Calculated properties

We ran PBEsol on SrPdFeAs2 (F222) (+2.4% axial strain in the [001] direction) and found that its magnetization M is 0.0 μ_B/atom.
When Ca2WS5 (C2) is calculated with r2SCAN (remark: doubtful), the static dielectric constant κ is 13.
We ran HSE06 on Li3Mg (Fm-3m) and found that its calculated electronic band gap is 0.0 eV.
When Sn0.05Sb0.17Se0.78 glass is calculated with r2SCAN+rVV10 (remark: a learned potential made the glass), the harmonic specific heat at 100 K is 0.212 J/g·K, the harmonic specific heat at 150 K is 0.245 J/g·K, the harmonic specific heat at 200 K is 0.260 J/g·K, the harmonic specific heat at 250 K is 0.267 J/g·K, the harmonic specific heat at 300 K is 0.272 J/g·K and the harmonic specific heat at 400 K is 0.276 J/g·K.
When MoAs (P-6m2) (spin-orbit: if heavy) is calculated with r2SCAN, the ρph(300 K) along the best-conducting direction (r2SCAN, SOC-corrected where applicable) is 12.08 uOhm cm, the resistivity anisotropy ρ_max/ρ_min (r2SCAN, with any spin-orbit correction) is 1.34, the r2SCAN Ziman electron-phonon resistivity at 77 K, SOC-corrected where applicable is 1.80 uOhm cm, the r2SCAN phonon-limited temperature coefficient of resistivity α at 300 K with any correction for spin-orbit coupling is 0.377 % per K, the Drude relaxation time at 300 K (r2SCAN, with any spin-orbit correction) is 13.5 fs and the plasma energy ħω_p calculated with r2SCAN, including any SOC shift is 4.99 eV.
We ran r2SCAN on Li2PtF6 (P42/mnm) and found that its Fröhlich α (holes) is 8.48 and its effective LO phonon energy ħω_LO is 64 meV.
We ran r2SCAN+rVV10 on the cubic Cu3Au(111)/orthorhombic Mo2C(010) interface and found that its work per unit area to separate the interface into two free surfaces is 3.59 J/m^2, its d_min (film–substrate) is 1.99 Å and its contact potential difference Φ(Cu3Au) − Φ(Mo2C) is 0.53 eV.
We ran r2SCAN on Y7In3N2 (Cmmm) and found that its interband ε2 at 3 eV is 11 and its interband ε2 at 5 eV is 7.4.